## LiSmW2O8 (#2)
r2SCAN (on a learned potential's structures, which DFT didn't relax again where its forces were small, with any size correction from that potential's own relaxations) results
interstitial H migration barrier along the lowest-energy path: 0.623 eV